Calculated properties

| compound | functional | result |
|---|---|---|
| barium carbonate (001)/hexagonal molybdenum ditelluride (0001) | r2SCAN+rVV10 with HSE06 band edges | valence band offset (BaCO3 relative to MoTe2) -0.699 eV; conduction band offset (BaCO3 relative to MoTe2) 4.36 eV |
| K3OI(100)/BiGaO3(001) | r2SCAN+rVV10 with HSE06 band edges | valence band offset (K3OI relative to BiGaO3) 0.418 eV; conduction band offset (K3OI relative to BiGaO3) -0.168 eV |